First-principles data

Compound & Space group & Case & Functional & Remark & Result \\
\hline
Sn3Si3Bi & P1 & - & r²SCAN & - & average volume per atom 29.4 Å³/atom \\
Ag4Zn5Ga2 & P2/m & - & r²SCAN & - & interband contribution to ε$_{2}$ at 3 eV 10; interband contribution to ε$_{2}$ at 5 eV 3.0 \\
tetragonal Er$_{2}$Mn$_{3}$Si$_{5}$ & No. 128 & - & r²SCAN & - & resistivity–mean free path product along the worst axis 63.2 ×10⁻¹⁶ Ω m²; charge-current spin polarization P$_{j}$ 7 % \\
WAl5 & P6322 & Hg substituting for Al (site 1 of 3), 1 in 30 & vdW-DF2 & doubtful: it includes the strain energy of another functional's geometry & energy of substitution 1.84 eV \\
tetragonal YZrCu$_{4}$ & No. 123 & - & r²SCAN & - & modulus of elasticity in shear 40.2 GPa; Young modulus 107 GPa; lateral contraction ratio ν 0.34; mass density 7.38 g/cc; K 109 GPa; A^U 1.2 \\
tetragonal CoNi$_{4}$Zn$_{3}$ & No. 123 & - & r²SCAN & - & average volume per atom 11.4 Å³/atom \\
tetragonal MgGa$_{2}$SiO$_{6}$ & No. 87 & - & RPA@r²SCAN & - & heat of formation -2.07 eV per atom \\
trigonal BaHf(PO$_{4}$)$_{2}$ & No. 164 & - & r²SCAN & - & average volume per atom 15.0 Å³/atom \\
tetragonal RbNaS & No. 129 & - & r²SCAN+rVV10 & - & C$_{11}$ 49.1 GPa; C$_{12}$ 8.7 GPa; C$_{13}$ 20.3 GPa; C$_{33}$ 40.0 GPa; C$_{44}$ 10.6 GPa; C$_{66}$ 17.6 GPa \\
cubic erbium trihydride & - & - & r²SCAN & - & electronic DOS at the Fermi energy 0.063 per eV per atom \\
monoclinic Sc$_{4}$Ta$_{2}$Al$_{3}$C$_{3}$ & No. 15 & - & r²SCAN & - & unscreened plasma frequency 2.94 eV; rms electron group velocity at E$_{F}$ 3.37 ×10⁵ m/s; interconnect figure of merit ρλ 20.2 ×10⁻¹⁶ Ω m²; lowest free-carrier plasma energy 1.51 eV; Drude plasma energy (maximum over directions) 3.54 eV; resistivity scaling figure of merit ρλ for the best axis 14.2 ×10⁻¹⁶ Ω m² \\
tetragonal Ra$_{2}$CmMoO$_{6}$ & No. 139 & - & r²SCAN+U & - & hull distance 0.0 meV/atom; mass density 9.26 g/cc; total magnetic moment 0.00 μB per formula unit; formation energy per atom including spin-orbit coupling -2.907 eV per atom \\